| Compound | Symmetry | Theory | Energy above the hull (EAH) [meV atom⁻¹] | Atomization energy per atom [eV per atom] | Electronic density of states at the Fermi level N(E_F) [per eV per atom] | γ_bare [mJ/(mol K²)] | Calculated density [g cm⁻³] | SOC-corrected formation energy [eV per atom] |
|---|---|---|---|---|---|---|---|---|
| Zr₆SnN | R3̄ | DFT (r2SCAN) | 51 | 5.95 | 0.51 | 9.68 | 6.86 | -0.680 |